DFT results

With r2SCAN fit to orders, we obtain for Na₂Mn₅As₄ in R-3m, No. 166 (transition: Curie) a spin-wave bandwidth from exchange constants fitted to magnetic orderings of 88 meV.